First-principles data

Q: What does r2SCAN meta-GGA give for Na on Zn's site next to a vacancy of Zn in wurtzite ZnO in P63mc (remark: the host may rearrange around Na_Zn–v_Zn(0); a level of Na_Zn may be missing)?
A: The binding energy (positive if they attract) (Na_Zn(-1) + v_Zn(+1) → Na_Zn–v_Zn(0)) is 0.30 eV.

Q: What does r2SCAN meta-GGA give for P on Si's site next to interstitial Ni in diamond cubic Si in Fd-3m?
A: The binding energy (positive if they attract) (P_Si(+1) + Ni_i(0) → P_Si–Ni_i(+1)) is -0.05 eV.

Q: What does r2SCAN meta-GGA give for N on C's site next to Si on C's site in 4H-SiC in P63mc?
A: The binding energy (positive if they attract) (N_C(+1) + Si_C(0) → N_C–Si_C(+1)) is 0.04 eV.

Q: What does PBE0 give for C on Al's site next to Si on Al's site in alpha-Al2O3 in R-3c (remark: the host may rearrange around C_Al(-2))?
A: The binding energy (positive if they attract) (C_Al(-2) + Si_Al(+1) → C_Al–Si_Al(-1)) is 1.69 eV.

Task: estimate the HSE06 hybrid DFT result for a complex of Zr-site Si and O-site N (Si_Zr–N_O) in baddeleyite (ZrO₂) (remark: N_O–Si_Zr(+5) can rearrange into a lower defect; N_O–Si_Zr(+5) may not be converged).
Answer: binding energy (positive if they attract) (N_O(+5) + Si_Zr(0) → N_O–Si_Zr(+5)) 2.02 eV

Q: What does HSE06 hybrid DFT give for a complex of a missing Al atom and N-site O (v_Al–O_N) in wurtzite AlN in P6₃mc (remark: v_Al can rearrange into a lower defect)?
A: The binding energy (positive if they attract) (Fermi level at the valence band's top) is 0.29 eV, the binding energy (positive if they attract) (Fermi level at mid-gap) is 2.98 eV, the binding energy (positive if they attract) (Fermi level at the conduction band's bottom) is 2.11 eV and the binding energy (positive if they attract) (between neutral defects) is 5.43 eV.

Q: What does PBE0 give for a complex of Zr-site Y and Hf-site Ga (Y_Zr–Ga_Hf) in ordered Hf₀.₅Zr₀.₅O₂ in Pc (chemically ordered alloy) (remark: the host may rearrange around Ga_Hf–Y_Zr(+2); the host may rearrange around Ga_Hf(+1); the host may rearrange around Y_Zr(+1))?
A: The binding energy (positive if they attract) (Ga_Hf(+1) + Y_Zr(+1) → Ga_Hf–Y_Zr(+2)) is 1.19 eV.

Task: estimate the r2SCAN meta-GGA result for a complex of Ga-site Zn and As-site C (Zn_Ga–C_As) in zinc-blende GaAs in F4̄3m.
Answer: binding energy (positive if they attract) (C_As(-1) + Zn_Ga(-1) → C_As–Zn_Ga(-2)) -0.38 eV

Task: estimate the r2SCAN meta-GGA result for C on O's site next to W on In's site in bixbyite In2O3 in Ia-3 (remark: C_O–W_In(+5) has rearranged away from the named sites; the host may rearrange around C_O–W_In(+5); C_O–W_In(+5) may not be converged; a level of C_O–W_In may be missing).
Answer: binding energy (positive if they attract) (C_O(+2) + W_In(+3) → C_O–W_In(+5)) -1.58 eV

Q: What does HSE06 hybrid DFT give for a complex of O at an interstitial site and Si-site Ge (Oᵢ–Ge_Si) in β-Si₃N₄ in P6₃/m?
A: The binding energy (positive if they attract) (Ge_Si(0) + O_i(0) → Ge_Si–O_i(0)) is 0.01 eV.

Q: What does PBE0 give for a complex of O-site S and Si-site Ga (S_O–Ga_Si) in α-quartz SiO₂ in P3₂21 (remark: Ga_Si–S_O(+3) has rearranged away from the named sites; Ga_Si–S_O(+3) may not be converged; S_O(+2) may not be converged; the host may rearrange around S_O(+2))?
A: The binding energy (positive if they attract) (Ga_Si(+1) + S_O(+2) → Ga_Si–S_O(+3)) is 4.66 eV.

Task: estimate the HSE06 hybrid DFT result for a complex of Hf-site Lu and Hf-site Ca (Lu_Hf–Ca_Hf) in monoclinic HfO₂ (remark: the host may rearrange around Ca_Hf–Lu_Hf(0); the host may rearrange around Ca_Hf(0)).
Answer: binding energy (positive if they attract) (between neutral defects) 0.79 eV

Task: estimate the HSE06 hybrid DFT result for a complex of the N self-interstitial and Ga-site B (Nᵢ–B_Ga) in wurtzite GaN.
Answer: binding energy (positive if they attract) (Fermi level at the valence band's top) 1.76 eV, binding energy (positive if they attract) (Fermi level at mid-gap) 1.13 eV, binding energy (positive if they attract) (Fermi level at the conduction band's bottom) 1.64 eV and binding energy (positive if they attract) (between neutral defects) 1.53 eV

Task: estimate the HSE06 hybrid DFT result for Al on Si's site next to Ti on Hf's site in HfSiO4 in I41/amd.
Answer: binding energy (positive if they attract) (Fermi level at the valence band's top) 0.35 eV, binding energy (positive if they attract) (Fermi level at mid-gap) 0.19 eV, binding energy (positive if they attract) (Fermi level at the conduction band's bottom) -0.75 eV and binding energy (positive if they attract) (between neutral defects) 0.24 eV

Task: estimate the HSE06 hybrid DFT result for a complex of a missing Ge atom and Si-site As (v_Ge–As_Si) in zinc-blende Si₀.₅Ge₀.₅ (chemically ordered alloy) (remark: As_Si–v_Ge(-1) can rearrange into a lower defect; v_Ge(-1) can rearrange into a lower defect).
Answer: binding energy (positive if they attract) (Fermi level at mid-gap) 1.45 eV

Task: estimate the HSE06 hybrid DFT result for a complex of a substitutional Ge dopant and a substitutional B dopant (Ge_C–B_C) in diamond (C).
Answer: binding energy (positive if they attract) (Fermi level at the valence band's top) 1.16 eV, binding energy (positive if they attract) (Fermi level at mid-gap) -0.92 eV, binding energy (positive if they attract) (Fermi level at the conduction band's bottom) -0.92 eV and binding energy (positive if they attract) (between neutral defects) 0.66 eV

Task: estimate the PBE0 result for a complex of Sn-site Sb and Sn-site In (Sb_Sn–In_Sn) in cassiterite (SnO₂).
Answer: binding energy (positive if they attract) (In_Sn(0) + Sb_Sn(+1) → In_Sn–Sb_Sn(+1)) 0.26 eV and binding energy (positive if they attract) (In_Sn(-1) + Sb_Sn(+1) → In_Sn–Sb_Sn(0)) 0.53 eV

Task: estimate the r2SCAN meta-GGA result for a complex of H at an interstitial site and Si-site Al (Hᵢ–Al_Si) in sinoite (Si₂N₂O).
Answer: binding energy (positive if they attract) (Al_Si(-1) + H_i(+1) → Al_Si–H_i(0)) 1.22 eV and binding energy (positive if they attract) (Al_Si(-1) + H_i(-1) → Al_Si–H_i(-2)) -0.65 eV